Sr3SnS4 (I4/mmm), (101) surface, ending in half a plane of SnS over SrS, from the bulk band edges by HSE06 => surface ionization potential (IP) 4.43 eV